When rhombohedral MgNiTi2O6 in R3 is calculated with r²SCAN+U, the shear modulus is 93.9 GPa, the Young's modulus is 242 GPa, the Poisson ratio is 0.29, the density is 4.48 g/cm³, the hydrostatic bulk modulus is 188 GPa and the universal anisotropy index is 0.13. We ran r²SCAN+rVV10 on PdN2F3 in C2/m and found that its shear modulus is 11.0 GPa, its Young's modulus is 28.4 GPa, its Poisson ratio is 0.30, its density is 3.67 g/cm³, its hydrostatic bulk modulus is 17.5 GPa and its universal anisotropy index is 5.8. We ran DFT-r2SCAN on Sc8C3NS4 in R-3m and found that its shear modulus is 102 GPa, its Young's modulus is 244 GPa, its Poisson ratio is 0.20, its density is 3.73 g/cm³, its hydrostatic bulk modulus is 137 GPa and its universal anisotropy index is 0.03. We ran DFT-r2SCAN on TiRhAu2 in P4/nmm and found that its shear modulus is 54.5 GPa, its Young's modulus is 148 GPa, its Poisson ratio is 0.36, its density is 14.2 g/cm³, its hydrostatic bulk modulus is 176 GPa and its universal anisotropy index is 1.1. We ran DFT-r2SCAN on orthorhombic WCoIr2 in Cmcm and found that its shear modulus is 158 GPa, its Young's modulus is 406 GPa, its Poisson ratio is 0.29, its density is 19 g/cm³, its hydrostatic bulk modulus is 318 GPa and its universal anisotropy index is 0.22. When orthorhombic Zr7Co2Pt2 in Imm2 is calculated with DFT-r2SCAN, the shear modulus is 29.5 GPa, the Young's modulus is 82.2 GPa, the Poisson ratio is 0.39, the density is 8.81 g/cm³, the hydrostatic bulk modulus is 129 GPa and the universal anisotropy index is 0.50. When NbMoTe4 in Pm is calculated with r²SCAN+rVV10, the shear modulus is 27.8 GPa, the Young's modulus is 67.7 GPa, the Poisson ratio is 0.22, the density is 7.39 g/cm³, the hydrostatic bulk modulus is 34.8 GPa and the universal anisotropy index is 1.6. When cubic Cd2In3Sn3O12 in I213 is calculated with DFT-r2SCAN, the shear modulus is 56 GPa and the Young's modulus is 151 GPa. When orthorhombic La3Al2Ge2 in Immm is calculated with DFT-r2SCAN, the shear modulus is 46.2 GPa, the Young's modulus is 112 GPa, the Poisson ratio is 0.22, the density is 5.57 g/cm³, the hydrostatic bulk modulus is 65.8 GPa and the universal anisotropy index is 0.34. When monoclinic ordered Mg0.5Zn0.5Ir in C2/m is calculated with DFT-r2SCAN, the shear modulus is 81.1 GPa, the Young's modulus is 212 GPa, the Poisson ratio is 0.31, the density is 13.6 g/cm³, the hydrostatic bulk modulus is 183 GPa and the universal anisotropy index is 1.6. We ran DFT-r2SCAN on orthorhombic YRhO3 in Cmcm and found that its shear modulus is 98.2 GPa, its Young's modulus is 256 GPa, its Poisson ratio is 0.30, its density is 7.14 g/cm³, its hydrostatic bulk modulus is 214 GPa and its universal anisotropy index is 0.59. We ran r²SCAN+rVV10 on AgGa15Ge4Sb8Te4 in Cm and found that its shear modulus is 26 GPa and its Young's modulus is 66 GPa. We ran DFT-r2SCAN on hexagonal CaFe2Ni3 in P6/mmm and found that its shear modulus is 73.0 GPa, its Young's modulus is 184 GPa, its Poisson ratio is 0.26, its density is 6.39 g/cm³, its hydrostatic bulk modulus is 126 GPa and its universal anisotropy index is 0.10. When monoclinic SrCa2SnTe4 in P2/m is calculated with r²SCAN+rVV10, the shear modulus is 24.8 GPa, the Young's modulus is 61.9 GPa, the Poisson ratio is 0.25, the density is 4.95 g/cm³, the hydrostatic bulk modulus is 41.2 GPa and the universal anisotropy index is 1.3. We ran DFT-r2SCAN on orthorhombic Ni2GaGe3 in C2221 and found that its shear modulus is 71 GPa and its Young's modulus is 179 GPa. When tetragonal FeCo4Ni4 in I4/mmm is calculated with DFT-r2SCAN, the shear modulus is 83 GPa and the Young's modulus is 222 GPa. When monoclinic BaMgB2O5 in C2 is calculated with DFT-r2SCAN, the shear modulus is 27.4 GPa, the Young's modulus is 71.3 GPa, the Poisson ratio is 0.30, the density is 3.70 g/cm³, the hydrostatic bulk modulus is 52.5 GPa and the universal anisotropy index is 2.9. When rhombohedral Al2(CN2)3 in R-3c is calculated with r²SCAN+rVV10, the shear modulus is 56 GPa and the Young's modulus is 145 GPa. When Ba2PtHfO6 in Fm-3m is calculated with DFT-r2SCAN, the shear modulus is 102 GPa, the Young's modulus is 258 GPa, the Poisson ratio is 0.26, the density is 9.01 g/cm³, the hydrostatic bulk modulus is 178 GPa and the universal anisotropy index is 0.23. We ran r²SCAN+rVV10 on monoclinic CuPS4 in C2/c and found that its shear modulus is 7.4 GPa, its Young's modulus is 19.5 GPa, its Poisson ratio is 0.31, its density is 2.56 g/cm³, its hydrostatic bulk modulus is 11.1 GPa and its universal anisotropy index is 20. When Ba2Al2Br in P63/mmc is calculated with r²SCAN+rVV10, the shear modulus is 22 GPa and the Young's modulus is 55 GPa. When rhombohedral Pd2AuBi4 in R-3m is calculated with r²SCAN+rVV10, the shear modulus is 18.2 GPa, the Young's modulus is 51.2 GPa, the Poisson ratio is 0.41, the density is 12 g/cm³, the hydrostatic bulk modulus is 89.8 GPa and the universal anisotropy index is 1.5. We ran DFT-r2SCAN on hexagonal Ta2Fe3Ir in P63/mmc and found that its shear modulus is 86.9 GPa, its Young's modulus is 229 GPa, its Poisson ratio is 0.32, its density is 14.2 g/cm³, its hydrostatic bulk modulus is 210 GPa and its universal anisotropy index is 0.14. We ran r²SCAN+U on monoclinic Ba2W3O10 in C2/m and found that its shear modulus is 60.6 GPa, its Young's modulus is 156 GPa, its Poisson ratio is 0.29, its density is 8.01 g/cm³, its hydrostatic bulk modulus is 121 GPa and its universal anisotropy index is 0.48. We ran DFT-r2SCAN on rhombohedral Ca3ScRh8 in R3m and found that its shear modulus is 55.2 GPa, its Young's modulus is 147 GPa, its Poisson ratio is 0.33, its density is 7.95 g/cm³, its hydrostatic bulk modulus is 149 GPa and its universal anisotropy index is 0.31. When rhombohedral Sc4PtZn2Ga in R-3m is calculated with DFT-r2SCAN, the shear modulus is 51.4 GPa, the Young's modulus is 131 GPa, the Poisson ratio is 0.28, the density is 6.57 g/cm³, the hydrostatic bulk modulus is 98.1 GPa and the universal anisotropy index is 1.1. We ran DFT-r2SCAN on Pt8Al in I4/mmm and found that its shear modulus is 76.9 GPa, its Young's modulus is 210 GPa, its Poisson ratio is 0.37, its density is 19.5 g/cm³, its hydrostatic bulk modulus is 262 GPa and its universal anisotropy index is 0.50. We ran DFT-r2SCAN on monoclinic ErS2 in P21/c and found that its shear modulus is 50.8 GPa, its Young's modulus is 128 GPa, its Poisson ratio is 0.26, its density is 6.55 g/cm³, its hydrostatic bulk modulus is 89.3 GPa and its universal anisotropy index is 0.28. When monoclinic Al2NbWO4Cl8 in C2/m is calculated with r²SCAN+U+rVV10, the shear modulus is 32 GPa and the Young's modulus is 78 GPa. We ran DFT-r2SCAN on monoclinic Y6AsP3S2 in C2/m and found that its shear modulus is 62.9 GPa, its Young's modulus is 153 GPa, its Poisson ratio is 0.22, its density is 4.68 g/cm³, its hydrostatic bulk modulus is 90.8 GPa and its universal anisotropy index is 0.49. We ran r²SCAN+U on monoclinic BiMnTeO6 in P21/c and found that its shear modulus is 56.1 GPa, its Young's modulus is 144 GPa, its Poisson ratio is 0.29, its density is 6.88 g/cm³, its hydrostatic bulk modulus is 107 GPa and its universal anisotropy index is 0.90. We ran DFT-r2SCAN on trigonal WSi35C36 in P3m1 and found that its shear modulus is 189 GPa and its Young's modulus is 443 GPa.